DFT results

Ni5Ir4Ga4 (space group I4/m, no. 87) by r2SCAN => Ga-site Vzz -4.80 ×10²¹ V/m², asymmetry parameter of the electric field gradient at Ga 0.69, Ga quadrupolar coupling magnitude 19.9 MHz, highest NQR transition frequency for Ga 10.7 MHz
Mg2CdZnSe4 (space group Cm), +1.6% biaxial strain in the (001) plane, other dimensions held by PBEsol => total (electronic + ionic) dielectric constant 9.2
A15 Mo3Os (space group Pm-3n, no. 223) by PBEsol + spin-orbit coupling => ΔSC 2.8 meV, relative spread of the superconducting gap 26 %, λL 65 nm, coherence length 11 nm, electronic specific heat coefficient γ including electron-phonon enhancement 22 mJ/(K² mol of formula units), spin-summed Fermi-level DOS 0.98 per eV per atom
Fm-3m TbN(100) on Fd-3m Si(100) by r²SCAN+rVV10 => ideal work of separation 1.40 J/m^2, smallest cross-interface atomic separation 1.81 Å, interface dipole -2.25 eV